Calculated properties

Q: What does MACE-MPA-0+D3(BJ) (machine-learned potential) give for CdTiTeO6 [P312] (remark: without LO-TO splitting)?
A: The top optical phonon is 679 cm⁻¹.

Q: What does r2SCAN meta-GGA give for YCo4Ge6 [I-42m]?
A: The shear modulus is 67.4 GPa, the Young's modulus is 175 GPa, the Poisson ratio is 0.30, the density is 7.64 g/cm³, the hydrostatic bulk modulus is 144 GPa and the universal anisotropy index is 1.7.

Task: estimate the r2SCAN meta-GGA result for a random mixed crystal of Y0.5In0.5TaO4 [P2/c].
Answer: energy of formation -3.08 eV per atom

Task: estimate the r2SCAN meta-GGA result for Sm3FeAlS7 [P6_3].
Answer: shear modulus 31.5 GPa, Young's modulus 81.4 GPa, Poisson ratio 0.29, density 4.92 g/cm³, hydrostatic bulk modulus 65.7 GPa and universal anisotropy index 0.12

Task: estimate the r2SCAN meta-GGA result for Mg2Ni3Sn [R-3m].
Answer: plasma frequency 4.05 eV, rms Fermi velocity 4.72 ×10⁵ m/s, resistivity times mean free path 15.5 ×10⁻¹⁶ Ω m², lowest plasma frequency 3.06 eV, highest plasma frequency 5.52 eV and resistivity times mean free path along best axis 9.36 ×10⁻¹⁶ Ω m²

Task: estimate the r2SCAN meta-GGA result for Hf3NiPd2Ga3 [P-6].
Answer: energy of formation -0.72 eV per atom

Task: estimate the r2SCAN meta-GGA result for a random alloy of Nb5Ge1.5Ga1.5 [I4/mcm].
Answer: mean nearest neighbour distances (Nb–Ge) 2.78 Å, mean nearest neighbour distances (Nb–Ga) 2.79 Å, mean nearest neighbour distances (Ge–Ge) 2.61 Å, mean nearest neighbour distances (Ge–Ga) 2.54 Å and mean nearest neighbour distances (Ga–Ga) 2.50 Å

Task: estimate the r2SCAN shifted to the HSE06 gap result for wurtz-stannite Ag2CdGeS4.
Answer: refractive index at 589 nm (along a) 2.56, refractive index at 589 nm (along b) 2.77 and refractive index at 589 nm (along c) 2.77

Task: estimate the HSE06 hybrid DFT result for C4H8Cl4O2Te [Cmcm].
Answer: computed band gap 3.65 eV

Task: estimate the r2SCAN meta-GGA result for Pr3Ni2B2N3 [I4/mmm] (remark: 4f moments left out).
Answer: net moment 0.00 μB per atom

Q: What does DFT (PBEsol) give for B4N3As [P3m1] (+1.2% (0001) biaxial strain)?
A: The density of states within about 0.2 eV of the Fermi level is 0.175 states/eV per atom and the mean in-plane stress, positive in tension is 1.683 GPa.

Q: What does rev-vdW-DF2 give for Y3Ru2In [Cmcm]?
A: The density is 7.55 g/cm³, the energy above competing phases is 72 meV/atom and the states at Fermi level is 0.59 per eV per atom.

Q: What does r2SCAN meta-GGA give for BaSr3Cu2Si4O14 [Cm]?
A: The transverse speed of sound in a polycrystal is 3.252 km/s and the elastic Debye temperature is 446.4 K.

Q: What does r2SCAN+rVV10 give for ordered Mg0.5Zn0.5Se [R3m] (300 K)?
A: The lattice thermal conductivity within one 100 nm grain (a) is 8.2 W/(m K), the lattice thermal conductivity within one 100 nm grain (b) is 8.2 W/(m K) and the lattice thermal conductivity within one 100 nm grain (c) is 6.0 W/(m K).

Task: estimate the r2SCAN meta-GGA result for Sc4AuSnO [Cmcm].
Answer: absorption of a small sphere in water (400 to 700 nm) 19 μm²/μm³ and absorption of a small sphere in water (700 to 1350 nm) 6.0 μm²/μm³

Task: estimate the r2SCAN+rVV10 shifted to the HSE06 gap result for C6H6N2O4 [Pc].
Answer: refractive index at 589 nm (at 6° from a) 1.69, refractive index at 589 nm (along b) 1.69 and refractive index at 589 nm (nearly perpendicular to the ab plane) 1.91

Q: What does PET-OMat-S (machine-learned potential) give for Y2Ag2MgGa2 [P1] (ordered, space group P1)?
A: The volume is 21.4 Å³ per atom.

Task: estimate the r2SCAN meta-GGA result for CoMn2Ti2S8 [C2/m] (600 K) (remark: metallic, and in good metals electrons carry most of the heat; the lattice part leaves out scattering by electrons, so may be too high).
Answer: lattice thermal conductivity (a) 0.99 W/(m K), lattice thermal conductivity (b) 2.1 W/(m K) and lattice thermal conductivity (c) 1.2 W/(m K)

Q: What does r2SCAN meta-GGA give for ZrP2S6 [P4_2/m]?
A: The Frohlich mass (hole) is 1.2 m_e and the Frohlich mass (electron) is 0.84 m_e.

Q: What does r2SCAN meta-GGA give for SrVS3 [Cmc2_1]?
A: The volume is 23.2 Å³ per atom.

Task: estimate the r2SCAN+rVV10 result for Y8Ge3SbTe4 [R-3m].
Answer: colour CIELAB (L*) 67, colour CIELAB (a*) 2, colour CIELAB (b*) 5 and colour CIELAB (C*) 5

Task: estimate the r2SCAN meta-GGA result for ZrRh3Ga2 [P-3m1].
Answer: interband ε2 (0.5 eV) 35, interband ε2 (0.75 eV) 29, interband ε2 (1 eV) 18, interband ε2 (1.25 eV) 19, interband ε2 (1.5 eV) 21 and interband ε2 (2 eV) 18

Q: What does r2SCAN+rVV10 give for Cu3MoTe4 [P-43m]?
A: The density is 6.55 g/cm³, the energy above competing phases is 51 meV/atom, the cohesive energy is 3.66 eV/atom and the states at Fermi level is 0.36 per eV per atom.

Q: What does r2SCAN+rVV10 give for inverse perovskite Ba3PbO?
A: The shear modulus is 29 GPa and the Young's modulus is 69 GPa.

Task: estimate the r2SCAN+U result for Zn2CrTa2O8 [P-1].
Answer: electrons per atom (filled shells, Zn 3d) 9.9, band centre from the valence band top (filled shells, Zn 3d) -7.08 eV, electrons per atom (filled shells, Cr 3d) 4.3, band centre from the valence band top (filled shells, Cr 3d) -1.90 eV, electrons per atom (filled shells, Ta 5d) 2.4 and band centre from the valence band top (filled shells, Ta 5d) -6.48 eV

Q: What does r2SCAN meta-GGA give for CaNdNi6 [R3m] (remark: 4f moments left out; the magnetic order is undecided)?
A: The largest atomic moment is 0.49 μB.

Q: What does r2SCAN meta-GGA give for SrZnAsF [P4/nmm] (300 K)?
A: The frequency below which heat is carried (50%) is 53 cm-1 and the frequency below which heat is carried (90%) is 156 cm-1.

Q: What does r2SCAN+U give for Cr2O(PO4) [C2/c]?
A: The mean on site force constant (Cr) is 281 N/m, the mean on site force constant (P) is 995 N/m and the mean on site force constant (O) is 333 N/m.

Q: What does rVV10 give for lead(II) oxide (PbO) [Pnma]?
A: The lowest optical phonon at the zone centre (negative if imaginary) is 15.96 cm⁻¹.

Task: estimate the r2SCAN meta-GGA result for Eu2In [Pnma].
Answer: interband ε2 (3 eV) 8.2 and interband ε2 (5 eV) 5.2

Q: What does r2SCAN meta-GGA give for LuRhPo [F-43m]?
A: The reflectance (450 nm) is 40 %, the reflectance (550 nm) is 39 %, the reflectance (633 nm) is 40 % and the reflectance (650 nm) is 40 %.

Q: What does r2SCAN with HSE06 band edges give for the V_F defect in ordered Sr0.5Ca0.5F2 [R-3m] (crystallographic site 6c, frac. coords. [0, 0, 0.13])?
A: The unpaired electrons (charge +1) is 0.00, the unpaired electrons (charge 0) is 1 and the unpaired electrons (charge -1) is 0.00.